compound  symmetry  theory  result
trigonal ordered KSe0.25S0.75  P3m1  AM05  cell volume V (8 atoms) 253.0 Å³
Sr2TiZrO6  P4/mmm  r2SCAN  conventional cell volume 131.3 Å³; number of formula units Z 1
monoclinic chromium manganese arsenide CrMn2As3  P2/m  r2SCAN  unit cell volume 417.1 Å³; number of formula units Z 4
L21 Ni2NbSn  -  r2SCAN  conventional cell volume 232.5 Å³; number of formula units Z 4
CsPbBr3  R-3c  MACE-MPA-0 (machine-learned potential)  unit cell volume (hexagonal axes) 1278 Å³; number of atoms in the cell 30
monoclinic yttrium gallium oxide Y3Ga5O4  C2  PBEsol  unit cell volume (24 atoms) 415.6 Å³; volume per atom 17.32 Å³
Zr2HgAl  P4/mmm  PBEsol  cell volume 78.25 Å³; number of formula units Z 1; volume per atom 19.56 Å³
orthorhombic HfPb intermetallic  Cmcm  PET-MAD-S 1.6 (machine-learned potential)  volume of the unit cell (8 atoms) 195.3 Å³
orthorhombic titanium tantalum niobium carbide TiTa2NbC4  Pmm2  optPBE-vdW  unit cell volume 88.89 Å³; number of atoms in the cell 8
tetragonal HfRh8 intermetallic  I4/mmm  r2SCAN  conventional cell volume 258.5 Å³; number of atoms in the cell 18
cubic iron indium nitride Fe7InN2  Fm-3m  r2SCAN  volume of the conventional unit cell 456.0 Å³; number of formula units Z 4
orthorhombic calcium magnesium oxide Ca2MgO3  Immm  r²SCAN+D3(BJ)  conventional cell volume 146.2 Å³; number of atoms in the cell 12
monoclinic indium chromium oxide In2CrO3  Pm  r²SCAN+U  unit cell volume (Z = 12) 1036 Å³; volume per atom 14.39 Å³
tetragonal ruthenium aluminum silicide Ru6AlSi  P4/mmm  PET-OMat-S (machine-learned potential)  unit cell volume (Z = 1) 110.4 Å³
15R-silicon carbide  -  Tersoff (force field)  unit-cell volume (hexagonal axes) 310.7 Å³; number of atoms in the cell 30; volume per atom 10.36 Å³
orthorhombic zirconium hafnium oxide Zr3HfO8  Pmm2  SevenNet-0 (machine-learned potential)  volume of the unit cell 139.5 Å³; number of formula units Z 1; volume per atom 11.62 Å³